DFT results

Crystal; Space group; System; Method; Result
Ra3Gd2MoO9; P-3m1; -; DFT (r2SCAN); "magnitude of the Mo quadrupole coupling constant 0.662 MHz; max. NQR freq. (Mo) 0.199 MHz"
MnB4; Pnnm; neutral B vacancy, site 4g at 0.23 0.68 0, B-rich; DFT (r2SCAN); "formation energy without structural relaxation 1.75 eV; net magnetic moment change Δμ 0.3 μB"
TiFeRh2; P4/mmm; -; DFT (r2SCAN); "d(log moment)/d(log volume) 0.67; bulk modulus of elasticity 206 GPa"
C15H13ClO4; P-1; -; r²SCAN+rVV10; "distance to the convex hull 211 meV atom⁻¹; atomization energy per atom 5.08 eV per atom; calculated density 1.56 g/cm^3"